Compound  Symmetry  Functional  Result
Tl2Mn3Cl8  C2/m  r2SCAN+U+rVV10 shifted to the HSE06 gap  index of refraction along b at a wavelength of 589 nm 1.87; refractive index at 589 nm at 3° to the c axis 1.87; refractive index at 589 nm for light polarized almost perpendicular to the bc plane 1.93
RuNi2Nb  No. 123  DFT (r2SCAN)  reflectivity at 450 nm 63 %; reflectivity at 550 nm 66 %; reflectivity at 633 nm 68 %; reflectivity at 650 nm 68 %